DFT results

tetragonal ThSnSe in P4/nmm was studied in r2SCAN meta-GGA, where its phonon-limited resistivity at 300 K along the best direction in r2SCAN equals 7.92 μΩ cm, its ratio of the highest to the lowest resistivity by direction in r2SCAN equals 17.58, its phonon-limited resistivity at 77 K by Ziman's formula in r2SCAN equals 2.02 μΩ cm, its rise of the phonon-limited resistivity with temperature at 300 K in r2SCAN equals 0.35 % per K, its Drude lifetime of the electrons at 300 K equals 23.2 fs and its plasma energy in r2SCAN equals 4.27 eV.

Within PBE+D3, Cd4S3Se in P-43m is found to have a volume of 26.0 Å³ per atom.

tetragonal CsLiZnO2 in I-4m2 was studied in HSE06 hybrid DFT, where its computed band gap equals 4.11 eV.

Within PET-OMAD-S (machine-learned potential), half-Heusler ScPdSb in F-43m is found to have a bulk modulus of 101 GPa.